Simulation summary

Calculations on scandium rhodium phosphide (ScRhP) in P6₃/mmc, no. 194 with DFT-r2SCAN yield an E_form of -1.2 eV/atom.

With vdW-DF-cx, we obtain for BiCl2F in Cm an E_form of -1.5 eV/atom.

With DFT-PBE, we obtain for the Nb-Pt compound Nb₅Pt₃ in C2, no. 5 an E_form of -0.5 eV/atom.

Calculations on TlAlSCl₂ in Pnma, no. 62 with DFT-r2SCAN yield an E_form of -1.4 eV/atom.

Calculations on radium cadmium tungsten oxide (Ra₂CdWO₆) in I4̄2m, no. 121 with r2SCANh yield an E_form of -2.3 eV/atom.

With r2SCAN+U, we obtain for strontium calcium manganese oxide (SrCa₃MnO₅) in Cm, no. 8 an E_form of -2.9 eV/atom.

With DFT-HSE06, we obtain for CrV4O6 in P1 an E_form of -2.5 eV/atom.

With DFT-r2SCAN, we obtain for mercury cadmium oxide (HgCd₂O₃) in C2/m, no. 12 an E_form of -1.0 eV/atom.